Computed values

[HSE12s] NiWP2 (P6_3/mmc): unit cell volume (8 atoms) = 105.3 Å³
[HSE12] Ti2GeO (R3m): unit cell volume (hexagonal axes) = 150.0 Å³, number of atoms in the cell = 12
[DFT (PBEsol)] YRh2P2 (P4/nmm): unit cell volume (Z = 2) = 155.6 Å³
[PET-OMat-S (machine-learned potential)] Ta3Ti3N4 (P4mm): unit cell volume (10 atoms) = 119.8 Å³
[DFT (PBEsol)] Sc2GaN3 (I4/mmm): unit cell volume = 128.0 Å³, number of atoms in the cell = 12, volume per atom = 10.66 Å³
[DFT (PBEsol)] Hf2GeSiO8 (P3m1): unit cell volume = 282.6 Å³, number of formula units Z = 1
[DFT (r2SCAN)] CaNiO2 (P4/mmm): unit cell volume (Z = 1) = 45.43 Å³
[hybrid DFT (HSE06)] BiTiNbO6 (Pna2_1): unit cell volume = 442.4 Å³, number of formula units Z = 4, volume per atom = 12.29 Å³
[DFT (r2SCAN)] Co3In2O8 (C2/m): unit cell volume = 269.9 Å³, number of formula units Z = 2
[HSE06+D3] LaHgI5 (Cm): unit cell volume = 1095 Å³, number of atoms in the cell = 28, volume per atom = 39.09 Å³
[PET-OMat-S (machine-learned potential)] BaCaTi2O6 (P4/mmm): unit cell volume = 124.3 Å³, number of atoms in the cell = 10
[DFT (PBEsol)] AgSe (F-43m): unit cell volume = 199.3 Å³, number of atoms in the cell = 8
[DFT (LDA)] CaSnF6 (P312): unit cell volume = 113.7 Å³, number of atoms in the cell = 8
[r²SCAN+U] WO2F (C2/c): unit cell volume = 236.6 Å³, number of atoms in the cell = 16
[DFT (r2SCAN)] cubic titanium hydride: unit cell volume (Z = 4) = 85.56 Å³
[DFT (r2SCAN)] molybdenum trioxide (MoO3) (R3c): unit cell volume (hexagonal axes) = 323.3 Å³, number of atoms in the cell = 24
[DFT (r2SCAN)] Tb3FeB7 (Cmcm): unit cell volume = 503.8 Å³, number of formula units Z = 4
[PET-OMat-S+D3(BJ) (machine-learned potential)] C12H6Se6 (C2/c) (remark: doubtful: it relaxed to a cell whose proportions differ from the given one's by over 8%): unit cell volume = 1411 Å³, number of formula units Z = 4
[AM05] CoAl3 (P4/mmm): unit cell volume (4 atoms) = 55.22 Å³
[hybrid DFT (HSE06)] Li2SrCrO4 (I-42m): unit cell volume (16 atoms) = 187.8 Å³
[PBE+rVV10L] VWSi (F-43m): unit cell volume = 204.5 Å³, number of formula units Z = 4
[DFT (r2SCAN)] CrIr7 (Fm-3m) (remark: doubtful): unit cell volume = 449.8 Å³, number of formula units Z = 4, volume per atom = 14.05 Å³
[DFT (r2SCAN)] WMoAl2 (Pm): unit cell volume = 60.49 Å³, number of atoms in the cell = 4
[r²SCAN+rVV10] Mg2HgCdS4 (P-4m2): unit cell volume = 190.7 Å³, number of formula units Z = 1